| crystal | space group | functional | average Bader charge of Pd [e] | average Bader charge of Au [e] | average Bader charge of Zn [e] |
|---|---|---|---|---|---|
| Zn<sub>6</sub>AuPd | C2/m | r2SCAN meta-GGA | -0.56 | -0.79 | 0.23 |